First-principles data

1. Ti2HfO3 (No. 174): r²SCAN+U with the gap of HSE06, with independent particles imaginary part of the film's refractive index at 365 nm 2.40, index of refraction of the film at 365 nm 1.78
2. NaSr7 (Fm-3m): r²SCAN, with independent particles imaginary part of the film's refractive index at 365 nm 1.48, index of refraction of the film at 365 nm 0.58
3. NiZnLa2O6 (No. 148): r²SCAN+U with the gap of HSE06, with independent particles imaginary part of the film's refractive index at 365 nm 2.20, index of refraction of the film at 365 nm 2.79
4. Sc6CN2 (No. 12): r²SCAN, with independent particles imaginary part of the film's refractive index at 365 nm 1.33, index of refraction of the film at 365 nm 2.25
5. GaZnAsS (No. 160): r²SCAN with the gap of HSE06, with independent particles imaginary part of the film's refractive index at 365 nm 0.76, index of refraction of the film at 365 nm 3.31
6. CuHf2Si2 (No. 12): r²SCAN, with independent particles imaginary part of the film's refractive index at 365 nm 2.38, index of refraction of the film at 365 nm 3.05
7. SnTe2 (No. 166): r²SCAN, with independent particles imaginary part of the film's refractive index at 365 nm 2.76, index of refraction of the film at 365 nm 3.29
8. IrSiSe (No. 14): r²SCAN+rVV10 with the gap of HSE06, with independent particles imaginary part of the film's refractive index at 365 nm 1.38, index of refraction of the film at 365 nm 4.24